{"formula": "BiAuOTe", "sg": "P4/nmm", "xc": "r2SCAN", "field gradient's asymmetry (Bi)": 0.00, "field gradient Vzz (O) [×10²¹ V/m²]": -1.59, "field gradient's asymmetry (O)": 0.00}